crystal; space group; system; method; band gap of the bands used, in HSE06 with spin-orbit coupling [eV]
Hg2Zn2TeSe3; C2; -; r2SCAN's bands fitted to HSE06's (with spin-orbit coupling); 0.81
wurtzite CdS; P63mc; -; r2SCAN's bands fitted to HSE06's (with spin-orbit coupling); 2.16
NaLiAg6Ni2Pd2O12; R3; temperature: 600, bands: hse06, carriers: electrons, doping: 19; r2SCAN's bands fitted to HSE06's (with spin-orbit coupling); 1.58